DFT results

intermetallic IrPdIn₂ (space group P2₁, no. 4) / r2SCAN+rVV10 / volume of the unit cell: 138.9 Å³ / number of formula units Z: 2
O8 Sc4 Si1 (space group C2/m, no. 12) / r2SCAN meta-GGA / volume of the unit cell: 294.3 Å³ / number of formula units Z: 2 / volume per atom: 11.32 Å³
calcium fluoride CaF₂ (space group P4₂/mnm, no. 136) / DFT (PBEsol) / volume of the unit cell: 94.04 Å³ / number of atoms in the cell: 6 / volume per atom: 15.67 Å³
Ge1 Hf1 P1 Zr1 (space group R3m, no. 160) / LAK / volume of the unit cell (hexagonal axes, 12 atoms): 239.3 Å³ / volume per atom: 19.94 Å³
HfScTa2Ga2 (space group Imma) / DFT (PBEsol) / volume of the unit cell (24 atoms): 444.3 Å³
Cd1 Ge2 Se6 Sn3 (space group C2/m, no. 12) / DFT (PBEsol) / volume of the unit cell: 579.0 Å³ / number of atoms in the cell: 24 / volume per atom: 24.12 Å³
Ca4PBiBr2 (space group P2/m) / HSE06 hybrid DFT / volume of the unit cell (Z = 1): 243.6 Å³
Na2LiWO3Br3 (space group R3) / PET-OMAD-S (machine-learned potential) / volume of the unit cell (hexagonal axes, Z = 3): 574.0 Å³
Hf1 S5 Te1 Zr2 (space group P1, no. 1) / rev-vdW-DF2 / volume of the unit cell: 217.0 Å³ / number of atoms in the cell: 9
copper manganese vanadium oxide CuMnVO₄ (space group Cmcm, no. 63) / r2SCAN+U+rVV10 / volume of the unit cell (Z = 4): 321.7 Å³
intermetallic Cu₂HfGa (space group Fm3̄m, no. 225) / r2SCANh / volume of the unit cell (16 atoms): 231.5 Å³ / volume per atom: 14.47 Å³
intermetallic TaW₅ (space group P2/m, no. 10) / DFT-LDA / volume of the unit cell: 94.49 Å³ / number of formula units Z: 1 / volume per atom: 15.75 Å³